Simulation summary

r²SCAN gives MgAg2In in Fm-3m a phonon energy at which the cumulative resistivity at 77 K reaches 50% of its total of 6.5 meV.
PBEsol+SOC predicts that LaSbTe in P4/nmm has a phonon energy at which the cumulative resistivity at 77 K reaches 50% of its total of 10 meV.
r²SCAN gives ScAg2 in I4/mmm a phonon energy at which the cumulative resistivity at 77 K reaches 50% of its total of 12 meV.
r²SCAN gives PdPt2Sn4 in R-3m a phonon energy at which the cumulative resistivity at 77 K reaches 50% of its total of 8.1 meV.
r²SCAN gives L12 MgAg3 in Pm-3m a phonon energy at which the cumulative resistivity at 77 K reaches 50% of its total of 10 meV.
r²SCAN gives Y2MgCu2 in P4/mbm a phonon energy at which the cumulative resistivity at 77 K reaches 50% of its total of 11 meV.